Calculated properties

At the r²SCAN+rVV10 with HSE06 band edges level, a Li atom occupying a Cd lattice site (Li_Cd) in CsNiCl3-type cesium cadmium bromide (remark: further charges may be stable) shows a transition level above valence band (0/-1) of 1.21 eV and a transition level below conduction band (0/-1) of 2.91 eV.

At the DFT-HSE06 level, O vacancy in amorphous HfSiO4 (mean over sites) (remark: this method failed its lab check; a learned potential made the glass) shows a transition level above valence band (+2/+1) of 4.16 eV, a transition level below conduction band (+2/+1) of 1.78 eV, a transition level above valence band (+1/0) of 2.89 eV, a transition level below conduction band (+1/0) of 3.05 eV, a transition level above valence band (0/-1) of 5.46 eV and a transition level below conduction band (0/-1) of 0.48 eV.

According to DFT-HSE06, a F–F defect pair (F_O–F_O) in wurtzite beryllium oxide (space group P63mc, #186) has a transition level above valence band (+2/0) of 6.73 eV, a transition level below conduction band (+2/0) of 2.85 eV, a transition level above valence band (0/-2) of 8.22 eV and a transition level below conduction band (0/-2) of 1.35 eV.

According to r²SCAN+rVV10 with HSE06 band edges, a native Cl interstitial (Cl_i) in GaTeCl (space group Pnnm, #58) has a transition level above valence band (+1/-1) of 1.18 eV and a transition level below conduction band (+1/-1) of 1.85 eV.

According to DD-RSH-CAM, an As-on-Ga antisite defect (As_Ga) in CuPt-ordered GaAlAs2 has a transition level above valence band (+2/+1) of 0.72 eV, a transition level below conduction band (+2/+1) of 1.20 eV, a transition level above valence band (+1/0) of 1.09 eV and a transition level below conduction band (+1/0) of 0.83 eV.

At the r²SCAN with HSE06 band edges level, N on Se's site in LiAsSe2 (space group Cc) (site 4a at 0.26 0.29 0.28) shows a transition level above valence band (0/-1) of 0.47 eV and a transition level below conduction band (0/-1) of 0.81 eV.

At the DFT-HSE06 level, Si vacancy in ZnSiAsP (space group I212121) (remark: further charges may be stable) shows a transition level above valence band (-2/-3) of 1.61 eV and a transition level below conduction band (-2/-3) of 0.21 eV.

According to DFT-HSE06, a Mn atom occupying a Sn lattice site (Mn_Sn) in cubic barium stannate has a transition level above valence band (+2/+1) of 0.21 eV, a transition level below conduction band (+2/+1) of 2.30 eV, a transition level above valence band (+1/0) of 0.44 eV, a transition level below conduction band (+1/0) of 2.07 eV, a transition level above valence band (0/-1) of 1.96 eV and a transition level below conduction band (0/-1) of 0.55 eV.